formula	symmetry	theory	hull distance [meV atom⁻¹]	cohesive energy Ec [eV atom⁻¹]	density of states at the Fermi energy [per eV per atom]	band value of the electronic specific heat coefficient [mJ/(mol K²)]	mass density [g cm⁻³]
ZrPd₅Zn₄	P4/mmm, #123	r2SCAN meta-GGA	35	3.81	0.37	8.8	9.96